Cs2CrOBr5 (space group I4mm) by DFT (PBEsol) → unit cell volume 572.9 Å³, number of formula units Z 2, volume per atom 31.83 Å³
K2B3N4H (space group #14) by r2SCAN meta-GGA → cell volume (40 atoms) 533.2 Å³
Hf5Co4Pd (space group #123) by DFT (PBEsol) → unit cell volume (Z = 1) 156.1 Å³, volume per atom 15.61 Å³
Ca3LaNi2Co2N4 (space group #35) by r2SCAN meta-GGA → unit cell volume (Z = 2) 367.2 Å³
Ge4Se9 (space group #29) by r²SCAN+D4 → cell volume 1545 Å³, number of formula units Z 4
quartz-type germanium(IV) oxide by PET-MAD-S 1.6 (machine-learned potential) → volume of the unit cell 123.1 Å³, number of formula units Z 3
body-centered cubic elemental sodium by PET-OMat-S (machine-learned potential) → volume of the unit cell (2 atoms) 73.87 Å³
WMoGe2Si2 (space group #8) by DFT (PBEsol) → volume of the unit cell (12 atoms) 169.4 Å³
AlSeI (space group #12) by vdW-DF3-opt1 → unit cell volume (Z = 4) 373.6 Å³
Heusler Ni2MnSn (space group Fm-3m) by revPBE+D3 (remark: D3 may have made this false) → cell volume V 213.1 Å³, number of formula units Z 4
NiFeO(PO4) (space group Pnma) by r²SCAN+U → conventional cell volume 346.2 Å³, number of atoms in the cell 32, volume per atom 10.82 Å³
Sc2Te2ClBr (space group #8) by rVV10 → unit-cell volume 402.5 Å³, number of atoms in the cell 12, volume per atom 33.54 Å³
CuAl (space group Cmme) by EAM (force field) → unit cell volume 233.0 Å³, number of formula units Z 8
Y2WN4 (space group #14) by r2SCAN meta-GGA → cell volume V (Z = 4) 395.1 Å³
Ba2SrAu (space group #38) by MACE-MPA-0 (machine-learned potential) → cell volume V (Z = 2) 383.6 Å³, volume per atom 47.95 Å³
BeCu2HfTe4 (space group #82) by DFT (PBEsol) → unit cell volume 420.0 Å³, number of atoms in the cell 16
EuY7Si7O24(PO4) (space group #1) by r2SCAN meta-GGA → volume of the unit cell (Z = 1) 576.4 Å³
Ti3NbC4 (space group R-3m) by r2SCAN meta-GGA → unit cell volume (hexagonal axes) 250.3 Å³, number of formula units Z 3, volume per atom 10.43 Å³
Nb(BO3)(TeO3) (space group #143) by HSE06 hybrid DFT → cell volume V 120.4 Å³, number of formula units Z 1
CsCl3 (space group #62) by r²SCAN+rVV10 → unit cell volume (16 atoms) 522.4 Å³, volume per atom 32.65 Å³
FePdMn2N (space group #123) by TM (remark: doubtful) → cell volume V 59.66 Å³, number of atoms in the cell 5
Al3GaTe4 (space group #221) by HSE06 hybrid DFT → unit cell volume (8 atoms) 197.0 Å³
CrOs3 (space group #59) by MACE-MPA-0 (machine-learned potential) → unit cell volume 109.8 Å³, number of atoms in the cell 8
K4Mn3NiP4 (space group #111) by r2SCAN meta-GGA → volume of the unit cell 265.1 Å³, number of formula units Z 1